1. orthorhombic Y5ScFe2O2 (Amm2): PBEsol+DMFT γel 21.60 mJ/(mol K²)
2. β-MoGe2, -1.5% strain applied along the [100] axis: PBEsol+DMFT γel 1.695 mJ/(mol K²)
3. FePd7Be8 (Pm-3m): r2SCAN, harmonic, at constant volume molar heat capacity at constant volume at 298 K (harmonic, r²SCAN) 331 J/(mol K)
4. a-Sn–Zn–Ga–O (15.6 at.% Sn, 15.6 at.% Zn, 8.8 at.% Ga and 60 at.% O): r2SCAN+rVV10 (remark: a learned potential made the glass) S_vib(300 K) 2.50 k_B per atom, zero-point vibrational energy (ZPVE) 65.6 meV/atom
5. Nb2Fe2In (P4/mbm): PBEsol+DMFT γel 14.800 mJ/(mol K²)
6. monoclinic Na3Gd(BO3)2 (P21/c): r²SCAN lattice vibrational entropy at 50 K 17 J/(mol K), lattice vibrational entropy at 100 K 67 J/(mol K), lattice vibrational entropy at 200 K 166 J/(mol K), lattice vibrational entropy at 298 K 244 J/(mol K), lattice vibrational entropy at 600 K 410 J/(mol K), lattice vibrational entropy at 1000 K 551 J/(mol K)
7. tetragonal ordered Hf0.5Ti0.5Al (P4/mmm): PBEsol+DMFT γel 4.624 mJ/(mol K²)
8. monoclinic ordered SnSe0.25S0.75 (Pm): r2SCAN+rVV10 lattice vibrational entropy at 50 K 13.8 J/(mol K), lattice vibrational entropy at 100 K 33.2 J/(mol K), lattice vibrational entropy at 200 K 61.4 J/(mol K), lattice vibrational entropy at 298 K 80.0 J/(mol K), lattice vibrational entropy at 600 K 114.0 J/(mol K), lattice vibrational entropy at 1000 K 139.4 J/(mol K)
9. a-GeSiSeS (atomic ratio Ge:Si:Se:S = 14:20:50:16): r2SCAN+rVV10 (remark: a learned potential made the glass) S_vib(300 K) 4.14 k_B per atom, zero-point vibrational energy (ZPVE) 39.0 meV/atom
10. Al-alloyed NiSn (Al site fraction 3/10 on the Sn sublattice): r²SCAN (remark: it fails the test of stability) relative formation volume ΔVf/V_elements -7.52 %, formation enthalpy ΔHf -0.2556 eV/atom, energy above the convex hull of competing phases 0.1384 eV/atom
11. tetragonal SrPdGa6 (P4/mmm): r²SCAN E above hull 0.0 meV/atom, cohesive energy of the solid 3.35 eV/atom, Fermi-level density of states 0.26 per eV per atom, Sommerfeld constant without mass enhancement 4.88 mJ/(mol K²), volumetric mass density 6.56 g/cc
12. tetragonal ordered Ga0.5Al0.5P (P-4m2): r²SCAN lattice vibrational entropy at 50 K 3.0 J/(mol K), lattice vibrational entropy at 100 K 11.6 J/(mol K), lattice vibrational entropy at 200 K 30.4 J/(mol K), lattice vibrational entropy at 298 K 45.8 J/(mol K), lattice vibrational entropy at 600 K 77.6 J/(mol K), lattice vibrational entropy at 1000 K 102.4 J/(mol K)